First-principles data

Task: estimate the r2SCAN+U result for FeVSbO6 (space group P42nm) (at 600 K).
Answer: intragrain lattice thermal conductivity along a for a grain size of 100 nm 5.0 W/m·K, lattice thermal conductivity along the b axis within a single 100 nm grain 5.0 W/m·K and lattice thermal conductivity along the c axis within a single 100 nm grain 5.3 W/m·K

Task: estimate the r²SCAN result for Ba₂Y(BO₃)₂Cl (space group P2₁/m, No. 11) (temp. 300 K).
Answer: intragrain lattice thermal conductivity along a for a grain size of 100 nm 1.2 W/m·K, lattice thermal conductivity along the b axis within a single 100 nm grain 1.3 W/m·K and lattice thermal conductivity along the c axis within a single 100 nm grain 0.83 W/m·K

Q: What does r²SCAN give for perovskite CaZrS3 (space group Pnma) (at 600 K)?
A: The intragrain lattice thermal conductivity along a for a grain size of 100 nm is 1.2 W/m·K, the lattice thermal conductivity along the b axis within a single 100 nm grain is 1.1 W/m·K and the lattice thermal conductivity along the c axis within a single 100 nm grain is 1.0 W/m·K.

Q: What does r²SCAN give for ScGeTaO6 (space group P42nm) (at 300 K)?
A: The intragrain lattice thermal conductivity along a for a grain size of 100 nm is 7.1 W/m·K, the lattice thermal conductivity along the b axis within a single 100 nm grain is 7.1 W/m·K and the lattice thermal conductivity along the c axis within a single 100 nm grain is 5.1 W/m·K.

Q: What does r²SCAN give for Ruddlesden-Popper SrLa₂Al₂O₇ (space group I4/mmm, No. 139) (temp. 300 K)?
A: The intragrain lattice thermal conductivity along a for a grain size of 100 nm is 6.7 W/m·K, the lattice thermal conductivity along the b axis within a single 100 nm grain is 6.7 W/m·K and the lattice thermal conductivity along the c axis within a single 100 nm grain is 4.7 W/m·K.

Task: estimate the r²SCAN result for PdPtS₂ (space group Pmna, No. 53) (temp. 300 K).
Answer: intragrain lattice thermal conductivity along a for a grain size of 100 nm 17 W/m·K, lattice thermal conductivity along the b axis within a single 100 nm grain 15 W/m·K and lattice thermal conductivity along the c axis within a single 100 nm grain 17 W/m·K

Task: estimate the r2SCAN+rVV10 result for K2Pd2USe4 (space group C2/m) (at 300 K) (remark: metallic, and in good metals electrons carry most of the heat; the lattice part leaves out scattering by electrons, so may be too high).
Answer: intragrain lattice thermal conductivity along a for a grain size of 100 nm 0.91 W/m·K, lattice thermal conductivity along the b axis within a single 100 nm grain 1.3 W/m·K and lattice thermal conductivity along the c axis within a single 100 nm grain 0.59 W/m·K

Task: estimate the r²SCAN result for Na₂SnTeO₆ (space group P2₁/c, No. 14) (temp. 300 K).
Answer: intragrain lattice thermal conductivity along a for a grain size of 100 nm 4.7 W/m·K, lattice thermal conductivity along the b axis within a single 100 nm grain 4.5 W/m·K and lattice thermal conductivity along the c axis within a single 100 nm grain 4.8 W/m·K

Q: What does r2SCAN+rVV10 give for chalcopyrite LiInSe₂ (temp. 300 K)?
A: The intragrain lattice thermal conductivity along a for a grain size of 100 nm is 3.1 W/m·K, the lattice thermal conductivity along the b axis within a single 100 nm grain is 3.1 W/m·K and the lattice thermal conductivity along the c axis within a single 100 nm grain is 3.8 W/m·K.

Q: What does r2SCAN+rVV10 give for ordered MoTe₀.₅Se₁.₅ (space group P3m1, No. 156) (temp. 600 K)?
A: The intragrain lattice thermal conductivity along a for a grain size of 100 nm is 11 W/m·K, the lattice thermal conductivity along the b axis within a single 100 nm grain is 11 W/m·K and the lattice thermal conductivity along the c axis within a single 100 nm grain is 0.36 W/m·K.

Task: estimate the r2SCAN+rVV10 result for BSeF (space group R3m, No. 160) (temp. 600 K).
Answer: lattice thermal conductivity along the c axis within a single 100 nm grain 0.93 W/m·K

Q: What does r²SCAN give for YAlS₃ (space group Pnma, No. 62) (temp. 300 K)?
A: The intragrain lattice thermal conductivity along a for a grain size of 100 nm is 2.1 W/m·K, the lattice thermal conductivity along the b axis within a single 100 nm grain is 2.1 W/m·K and the lattice thermal conductivity along the c axis within a single 100 nm grain is 1.8 W/m·K.